SmAgAs2 in Pnma
functional: r²SCAN
bulk modulus B: 83 GPa

Tm3InO in Pm-3m
functional: r2SCAN+rVV10
bulk modulus B: 98 GPa

cubic IrK2LuO6 in Fm-3m, No. 225
functional: r²SCAN
bulk modulus B: 137 GPa

GdCr3(BO3)4 in R32
functional: r2SCAN+U
bulk modulus B: 192 GPa